Compound & Symmetry & Functional & Result \\
\hline
LaPd$_2$Zn$_3$ & P6/mmm & r²SCAN & unit-cell volume 108.5 Å³; number of atoms in the cell 6 \\
LaPdGe & I41md & r²SCAN & unit cell volume (Z = 4) 278.0 Å³ \\